DFT results

Q: What does DFT (LDA) give for cubic MnPtCoGe [F-43m, #216]?
A: The unit cell volume is 204.8 Å³ and the number of formula units Z is 4.